Simulation summary

At the DFT (PBE) level, V2GaN (P63/mmc) shows a volume of the unit cell of 94.19 Å³ and a number of formula units Z of 2.
According to PET-OMat-S (machine-learned potential), the Sr-Pt-Zn compound SrPt₂Zn₃ (#12) has a cell volume of 485.3 Å³ and a number of formula units Z of 4.
At the PET-OMAD-S (machine-learned potential) level, Sc3GaN4 (Pm-3m) shows a unit cell volume of 86.38 Å³, a number of atoms in the cell of 8 and a volume per atom of 10.80 Å³.
At the r2SCAN meta-GGA level, double perovskite YBa₂SbO₆ (#225) shows a volume of the conventional unit cell (Z = 4) of 599.8 Å³ and a volume per atom of 14.99 Å³.
According to r2SCAN meta-GGA, Ac2Al9 (Cmcm) has a conventional cell volume of 963.6 Å³ and a number of formula units Z of 4.
According to MACE-MPA-0 (machine-learned potential), Cu5In (P-62m) has a unit cell volume (Z = 1) of 81.74 Å³ and a volume per atom of 13.62 Å³.
According to r2SCAN+rVV10, zirconium tungsten oxide (ZrWO₅) (#107) has a unit-cell volume of 273.3 Å³ and a number of formula units Z of 2.
At the r2SCAN meta-GGA level, the Ni-Cu-Ga compound Ni₄CuGa₃ (#229) shows a volume of the conventional unit cell (16 atoms) of 186.1 Å³.
At the r2SCAN meta-GGA level, vanadium platinum silicide (VPtSi) (#194) shows a cell volume (Z = 2) of 84.54 Å³.
According to r2SCAN+rVV10, Ti₂O₇S (#15) has a cell volume V (Z = 4) of 436.0 Å³.
At the r2SCAN+U level, Ca2ThMoO6 (P21) shows a unit-cell volume of 271.8 Å³ and a number of formula units Z of 2.
According to DFT (PBEsol), TiAg₄Te₂S₂ (#5) has a unit cell volume of 436.5 Å³, a number of formula units Z of 2 and a volume per atom of 24.25 Å³.
According to r2SCAN+U, Ga₂LiSbO₆ (#1) has a unit cell volume (Z = 1) of 109.7 Å³.
According to r2SCAN+rVV10, TlBF₆ (#62) has a unit-cell volume (Z = 4) of 402.9 Å³.
At the r2SCAN+rVV10 level, tin sulfide (SnS₃) (#113) shows a volume of the conventional unit cell (Z = 2) of 169.1 Å³.
According to DFT (PBEsol), the Ba-Cu-Al compound BaCu₂Al (#194) has a cell volume (8 atoms) of 177.8 Å³ and a volume per atom of 22.23 Å³.
According to r2SCAN meta-GGA, the Ni-Cu-Zn compound NiCuZn₄ (#12) has a unit-cell volume (Z = 2) of 151.3 Å³ and a volume per atom of 12.61 Å³.
According to DFT (PBEsol), the Ba-Pd-Sn compound BaPdSn₂ (#15) has a unit-cell volume of 433.9 Å³, a number of formula units Z of 4 and a volume per atom of 27.12 Å³.
According to SevenNet-l3i5 (machine-learned potential), AlSiO₃ (#162) has a unit cell volume (Z = 2) of 113.0 Å³.
According to r2SCAN meta-GGA, Mn₂LaSiN (#63) has a unit cell volume of 321.0 Å³ and a number of atoms in the cell of 20.
At the MACE-MPA-0 (machine-learned potential) level, ordered Sn₀.₄Ge₀.₆Se₀.₄Te₀.₆ (#160) shows a conventional cell volume (hexagonal axes) of 854.1 Å³ and a number of atoms in the cell of 30.
According to DFT (PBEsol), Cd4S2SeTe (P3m1) has a conventional cell volume of 220.9 Å³, a number of formula units Z of 1 and a volume per atom of 27.62 Å³.
According to DFT-LDA, cesium magnesium gallium selenide (CsMg₂GaSe₄) (#121) has a cell volume (16 atoms) of 439.0 Å³.
According to WC, calcium tin zirconium oxide (CaSnZr₂O₆) (#25) (remark: doubtful: it relaxed to a cell whose proportions differ from the given one's by over 8%) has a volume of the unit cell (10 atoms) of 140.8 Å³.
According to r2SCAN meta-GGA, ordered Cs₀.₅Rb₀.₅SrBr₃ (#71) has a unit cell volume (40 atoms) of 1617 Å³ and a volume per atom of 40.43 Å³.
At the r2SCAN+rVV10 level, thallium promethium terbium sulfide (Tl₃PmTb₂S₆) (#12) shows a volume of the conventional unit cell (Z = 2) of 632.2 Å³.
At the r2SCAN meta-GGA level, Pd₈Sb₂Se (#12) shows a unit-cell volume of 367.4 Å³ and a number of atoms in the cell of 22.
According to PET-OMat-S (machine-learned potential), the Hf-Ti-Fe-Ni compound Hf₃Ti₃Fe₄Ni₂ (#139) has a volume of the unit cell of 346.1 Å³ and a number of formula units Z of 2.
At the r2SCAN meta-GGA level, the Ta-Ni-Pt-Zn compound TaNiPtZn (#22) shows a unit cell volume of 228.2 Å³ and a number of formula units Z of 4.
At the r2SCAN+rVV10 level, PbICl (#38) shows a conventional cell volume (18 atoms) of 534.2 Å³.
According to PBE+D3, low quartz (SiO₂) has a unit cell volume (Z = 3) of 109.2 Å³ and a volume per atom of 12.13 Å³.
According to r2SCAN meta-GGA, the Mg-Au-Ga compound MgAu₂Ga (#194) has a volume of the conventional unit cell (Z = 2) of 144.5 Å³ and a volume per atom of 18.06 Å³.